First-principles data

Formula  Space group  System  Theory  Remark  Result
Sc₂In₄O₉  P-3c1  indium vacancy, 4d position, fractional coordinates 1/3, 2/3, 0.02  HSE06  further charges may be stable  (3+/2+) charge transition level above the VBM 0.82 eV; (3+/2+) charge transition level below the CBM 3.19 eV; (2+/+) charge transition level above the VBM 1.24 eV; (2+/+) charge transition level below the CBM 2.77 eV; (+/0) charge transition level above the VBM 1.34 eV; (+/0) charge transition level below the CBM 2.67 eV
Na₂Ta₄O₁₁  R-3c  nickel-on-tantalum substitution, Wyckoff 18e, x = 0.36, y = 0, z = 0.25  r2SCAN with HSE06 band edges  further charges may be stable  (3+/2+) charge transition level above the VBM 0.22 eV; (3+/2+) charge transition level below the CBM 4.80 eV; (2+/+) charge transition level above the VBM 0.95 eV; (2+/+) charge transition level below the CBM 4.06 eV; (+/-) charge transition level above the VBM 1.25 eV; (+/-) charge transition level below the CBM 3.76 eV
orthorhombic molybdic anhydride  -  promethium-on-molybdenum substitution  HSE06  further charges may be stable; 4f levels left out  (0/3-) charge transition level above the VBM 2.26 eV; (0/3-) charge transition level below the CBM 1.01 eV
tungsten dinitride  Fd-3m  oxygen-on-nitrogen substitution  HSE06  further charges may be stable  (+/0) charge transition level above the VBM 1.38 eV; (+/0) charge transition level below the CBM 0.00 eV
stannite-type CuZn₂InS₄  -  fluorine-on-sulfur substitution  r2SCAN with HSE06 band edges  further charges may be stable  (+/-) charge transition level above the VBM 1.46 eV; (+/-) charge transition level below the CBM 0.58 eV
Cd₄Te₂SeS  I-42m  selenium vacancy  HSE06  further charges may be stable  (2+/0) charge transition level above the VBM 1.11 eV; (2+/0) charge transition level below the CBM 0.27 eV
K₄Na₂Si₆O₁₅  C2/c  barium-on-potassium substitution, at (0.06, 0.13, 0.17), Wyckoff 8f  HSE06  further charges may be stable  (+/0) charge transition level above the VBM 5.78 eV; (+/0) charge transition level below the CBM 0.21 eV
LaVO4  P21/c  interstitial O  r2SCAN with HSE06 band edges  -  (2+/+) charge transition level above the VBM 0.79 eV; (2+/+) charge transition level below the CBM 4.36 eV; (+/0) charge transition level above the VBM 0.92 eV; (+/0) charge transition level below the CBM 4.23 eV; (0/2-) charge transition level above the VBM 2.99 eV; (0/2-) charge transition level below the CBM 2.16 eV
Si₃N₄ glass  -  interstitial ruthenium, site-averaged  HSE06  this method failed its lab check in oxides; a learned potential made the glass  (2+/+) charge transition level above the VBM 1.14 eV; (2+/+) charge transition level below the CBM 3.07 eV; (+/0) charge transition level above the VBM 2.03 eV; (+/0) charge transition level below the CBM 2.18 eV
wurtzite aluminium antimonide  -  aluminum vacancy  r2SCAN+rVV10 with HSE06 band edges  -  (-/2-) charge transition level above the VBM 0.45 eV; (-/2-) charge transition level below the CBM 1.19 eV; (2-/3-) charge transition level above the VBM 1.04 eV; (2-/3-) charge transition level below the CBM 0.60 eV
gamma-tantalum oxide nitride  -  tantalum vacancy, lattice site 4i, frac. coords [0.19, 0, 0.8]  HSE06  -  (+/5-) charge transition level above the VBM 2.19 eV; (+/5-) charge transition level below the CBM 1.18 eV
potassium lanthanum sulfide  R-3m  fluorine-on-sulfur substitution  r2SCAN+rVV10 with HSE06 band edges  -  (+/0) charge transition level above the VBM 3.42 eV; (+/0) charge transition level below the CBM 0.07 eV
BiCdS2Br  C2/m  interstitial H  HSE06  further charges may be stable  (+/-) charge transition level above the VBM 2.17 eV; (+/-) charge transition level below the CBM 0.41 eV
Al₂SbAs  I-42d  magnesium-on-aluminum substitution  HSE06  -  (0/-) charge transition level above the VBM 0.04 eV; (0/-) charge transition level below the CBM 1.79 eV
lithium antimony hexafluoride  R-3  lithium self-interstitial  HSE06  further charges may be stable  (+/0) charge transition level above the VBM 6.54 eV; (+/0) charge transition level below the CBM 1.22 eV
zincblende gallium monophosphide  F-43m  nitrogen-on-phosphorus substitution complexed with a nitrogen-on-phosphorus substitution  r²SCAN  at or just beyond a band edge in HSE06  (-/2-) charge transition level above the VBM 1.96 eV